DFT results

According to r2SCAN, the P$_\text{S}$ defect (next to 4 Zn) in HgZn$_2$S$_2$Se (space group R3m) (1 of 8 replaced) (remark: doubtful: the moment doesn't fit the electron count, so bands are partly filled on this k-mesh) has a net magnetic moment of the simulation cell (spin only) of 0.555 Bohr magnetons and a largest on-site spin moment of 0.088 Bohr magnetons.

According to r2SCAN+rVV10, the neutral Vac$_\text{N}$ defect (site 2 of 2) in MoNCl$_3$ (space group P$\bar{1}$) (40-atom host supercell) has a net magnetic moment of the simulation cell (spin only) of 3 Bohr magnetons.